Calculated properties

CuF$_2$O$_2$Si (Imma) by r2SCAN+rVV10 → density 3.70 g/cm³, energy above competing phases 29 meV/atom, cohesive energy 5.16 eV/atom
zinc-blende GaP (F-43m) by PW91 → hole mass (harmonic mean over directions) 0.210 m_e; vs experiment: hole mass = 0.67 m_e (sphalerite)
GeSe$_2$Sn (Pmc2$_1$), 2D slab, 4-layer stack by rev-vdW-DF2 (remark: doubtful) → cleavage energy 0.53 J/m2
CdO$_4$Sr$_3$ (Pm$\bar{3}$m) by PBEsol → energy of formation -2.37 eV/atom
Rb$_2$Se$_2$ (P$\bar{6}$2m) by r2SCAN+rVV10 → calculated Kane energy of the transition across the least direct gap 0.09 eV
sodium hydride (Fm$\bar{3}$m) by r2SCAN+rVV10 → largest Brillouin figure n⁷p²/ρv 43.0 10⁻⁹ m² s/kg, change of the mean refractive index with pressure 2.15 10⁻³ per GPa, largest stress-optic coefficient 13.7 per TPa, largest acousto-optic figure of merit for longitudinal sound 1.24 10⁻¹⁵ s³/kg
AlGa$_5$P$_6$ (P3m1) by PBEsol → volume 20.2 Å³/atom
beta-TaON (P21/c), (11-1) surface by r2SCAN → surface ionization energy 6.54 eV
Br$_2$ILa (P2$_1$/m) by r2SCAN+rVV10 → static permittivity 9.6
Co$_3$Fe$_5$ (Im$\bar{3}$m) by PBE → density 8.21 g/cm³, energy above competing phases -7 meV/atom, cohesive energy 5.02 eV/atom, states at Fermi level 0.36 per eV per atom
Cr4F11 (C2/c) by r2SCAN → net moment 0.00 μB/atom
Mo2ReAl2Si4 (C222) by PBEsol → net moment 0.00 μB/atom
C$_2$NbTi (I4$_1$/amd) by r2SCAN → lowest optical phonon at the zone centre (negative if imaginary) 225.7 cm⁻¹
caesium bismuthide (Fm$\bar{3}$m) by HSE06@PBE → calculated band gap 0.82 eV; vs experiment: band gap = 0.55 eV (β)
lead(II) selenide (Fm$\bar{3}$m), in the BaSe lattice by PBEsol → mean distance to the nearest neighbour 3.275 Å, mean distance from the Pb site to its 6 nearest neighbours 3.275 Å
Al$_5$Li$_5$Sc$_6$Zn$_2$ (P4/mmm) by PBEsol → net moment 0.00 μB/atom